Computed values

We ran r2SCAN on an oxygen substitutional on phosphorus paired with a silicon substitutional on gallium (O_{P}–Si_{Ga}) in cubic GaP (remark: O_P–Si_Ga(-2) has rearranged away from the named sites) and found that its metastable charge-state transition level (1−/2−) referenced to the VBM is 1.35 eV.
When Cr3Rh7 (C2/m) is calculated with r2SCAN (remark: not the ground state), the Rh-site bond length averaged over the 12 nearest neighbours is 2.680 Å.
We ran r²SCAN+rVV10 on Tl2Hg2ZrI6 (C2/m) and found that its V_zz(Tl) is 8.90 ×10²¹ V/m², its η of the EFG at Tl is 0.61, its V_zz(Zr) is 0.51 ×10²¹ V/m², its η of the EFG at Zr is 0.27, its Zr NQCC (absolute value) is 2.15 MHz and its highest Zr NQR frequency is 0.636 MHz.
We ran PBEsol+DMFT on SnTiSe2Te2 (P2/m) and found that its largest screened d-shell local moment in the paramagnetic phase is 0.103 μ_B, its largest equal-time local magnetic moment of any d shell is 1.488 μ_B and its mass enhancement factor is 1.050.
When Sc4PtAg2In (R-3m) is calculated with r2SCAN, the ΔE_f is -0.64 eV/atom.
When (NH4)2CrCl6 (Fm-3m) is calculated with r²SCAN+U+rVV10, the hull distance is 31 meV per atom and the volumetric mass density is 2.22 g/cm^3.
We ran r2SCAN on LaRh5P3 (Cmcm) and found that its number of electrons in occupied 5d states per La atom is 2.0, its mean energy of the filled lanthanum 5d states measured from the Fermi level is -2.89 eV, its number of electrons in occupied 4f states per La atom is 0.2, its mean energy of the filled lanthanum 4f states measured from the Fermi level is -1.83 eV, its number of electrons in occupied 4d states per Rh atom is 8.3 and its mean energy of the filled rhodium 4d states measured from the Fermi level is -3.07 eV.
We ran r2SCAN on a neutral Sc vacancy in Sc3AlN (Pm-3m) (Sc-rich) and found that its energy of formation is 2.44 eV.
When SrGaBi2 (P4/nmm) is calculated with r²SCAN+rVV10, the V_zz(Sr) is -0.73 ×10²¹ V/m², the η of the EFG at Sr is 0.00, the Sr NQCC (absolute value) is 5.42 MHz, the highest Sr NQR frequency is 0.903 MHz, the V_zz(Ga) is -3.10 ×10²¹ V/m² and the η of the EFG at Ga is 0.00.
When Tl3CuZn2F9 (C2/m) is calculated with r2SCAN, the ΔE_f is -2.19 eV/atom.
When Al2Ta2Ti (P4/mbm) (in the unit cell of TiMo2Al2) is calculated with r2SCAN, the DOS within ~0.2 eV of E_F is 0.569 states/eV per atom, the G_H is 133.2 GPa, the Young's modulus (Voigt–Reuss–Hill average) is 332.7 GPa, the C11 is 385.2 GPa, the C12 is 106.5 GPa and the C13 is 174.8 GPa.
When TaSe2 (Pm) is calculated with HSE06, the computed E_g (monolayer) is 0.66 eV.